C15b HfNi₅ | r2SCAN meta-GGA (remark: not an altermagnet) | degree of spin polarisation of a current flowing in the best direction: 0.00 % | maximal altermagnetic spin-splitting energy: 0.00 eV | average altermagnetic spin splitting: 0.000 eV
Cu₂OF₂ [C2/c, No. 15] | r2SCAN+U+rVV10 (remark: not an altermagnet) | degree of spin polarisation of a current flowing in the best direction: 0.00 % | maximal altermagnetic spin-splitting energy: 0.00 eV | average altermagnetic spin splitting: 0.000 eV
Sr₃Fe₂O₅ [Immm, No. 71] | r2SCAN meta-GGA (remark: not an altermagnet) | degree of spin polarisation of a current flowing in the best direction: 0.00 % | maximal altermagnetic spin-splitting energy: 0.00 eV | average altermagnetic spin splitting: 0.000 eV
SrV₂O₅ [Cccm, No. 66] | r2SCAN+U (remark: not an altermagnet) | degree of spin polarisation of a current flowing in the best direction: 0.00 % | maximal altermagnetic spin-splitting energy: 0.00 eV | average altermagnetic spin splitting: 0.000 eV